{"compound": "CrO6SbSn", "space_group": "P4_2nm, #102", "method": "r2SCAN+U", "largest e_33 over all crystal orientations [C/m²]": 0.04, "highest longitudinal piezoelectric charge constant [pC/N]": 0.2, "highest piezoelectric charge constant in shear [pC/N]": 0.4, "hydrostatic piezoelectric coefficient d_h [pC/N]": 0.1, "minimum principal piezoelectric strain coefficient for a field along the polar axis [pC/N]": -0.1, "maximum effective transverse piezoelectric coefficient e31,f [C/m²]": 0.06}